| crystal | space group | theory | result |
|---|---|---|---|
| Pu3Zn22 | I41/amd | r²SCAN | cell volume 1601 Å³; number of atoms in the cell 100 |
| spinel CoRh₂O₄ | - | r²SCAN+U | cell volume 620.5 Å³; number of atoms in the cell 56; volume per atom 11.08 Å³ |
| Ba₂MnTeO₆ | #225 | r²SCAN+U | volume of the unit cell (Z = 4) 558.0 Å³ |
| Ni₂Cu₃ | #12 | MACE-MPA-0 (machine-learned potential) | cell volume V (10 atoms) 115.1 Å³ |
| rock salt LiCl | #225 | revPBE+D3 | unit-cell volume (8 atoms) 125.5 Å³ |
| VO₂ | #141 | PET-OMat-S (machine-learned potential) | unit cell volume 136.9 Å³; number of atoms in the cell 12 |
| Hg₄Te₃Se | #215 | Stillinger-Weber (force field) | volume of the unit cell 258.0 Å³; number of formula units Z 1; volume per atom 32.25 Å³ |
| Au₂InGa₂Sn | #160 | r²SCAN+rVV10 | conventional cell volume (hexagonal axes, Z = 3) 386.1 Å³ |